r2SCAN+rVV10 predicts that half-Heusler BiNiSc has a magnetic moment of 0.00 μB per formula unit.
MVS gives Fe3Si (I4/mmm) a magnetic moment per formula unit of 6.83 μB.
HSEsol gives chalcopyrite ZnSiP2 a net moment per formula unit of 0.00 μB.
PBE predicts that CuCo2 (I4/mcm, No. 140) (remark: another spin order may be lower) has a net magnetic moment per f.u. of 3.33 μ_B.
r2SCAN+rVV10 gives SrGe6 (R-3m, No. 166) a magnetic moment of 0.00 μB per formula unit.
r2SCAN+rVV10 gives OsLiP (P4/nmm, No. 129) a total magnetic moment of 0.00 μB per formula unit.
MVS predicts that BiRuPb2O6 (Fm-3m, No. 225) (remark: another spin order may be lower) has a magnetic moment of 2.98 μB/formula unit.
r2SCAN predicts that ZnMg2TeO6 (Ibca, No. 73) has a magnetic moment of 0.00 μB per formula unit.
OFR2 predicts that MnAg2 (P4/nmm) (remark: not the ground state) has a total magnetic moment of 3.55 μB per formula unit.
r2SCAN predicts that MgCo2S4 (R-3m) has a net magnetic moment of 0.00 μB per formula unit.
r2SCAN gives LuTl2NaF6 (C2/m, No. 12) a net magnetic moment of 0.00 μB per formula unit.
r2SCAN+rVV10 predicts that half-Heusler LiMgBi (F-43m) has a net moment of 0.00 μB/formula unit.
PW91 gives B2 MnPt (Pm-3m) a net magnetic moment per f.u. of 0.00 μ_B.
PBE predicts that CoW3B3 (Cmcm, No. 63) has a total spin moment per formula unit of 0.00 μB.
r2SCAN predicts that NiMgLiSi (F-43m, No. 216) has a net magnetic moment per f.u. of 0.00 μ_B.
r2SCAN gives Cd5Te4S (R3m, No. 160) a total spin moment of 0.00 μB/formula unit.